{"formula": "Ge6Pt6RhY4", "sg": "Im-3m, #229", "xc": "revTPSS", "magnetic moment [μB per formula unit]": 0.00}
{"formula": "Co8Sn4Y3", "sg": "P63mc, #186", "xc": "DFT (PBE)", "remark": "other calculations of this phase find no net moment", "magnetic moment [μB per formula unit]": 7.37}
{"formula": "FeMg3Mn2Pt6", "sg": "Cmmm, #65", "xc": "hybrid DFT (HSE06)", "remark": "not the ground state; doubtful: the run may have ended in a false, metastable or unconverged electronic or spin state", "magnetic moment [μB per formula unit]": 13.18}
{"formula": "CuMo2Pd", "sg": "P4mm, #99", "xc": "DFT (r2SCAN)", "magnetic moment [μB per formula unit]": 0.00}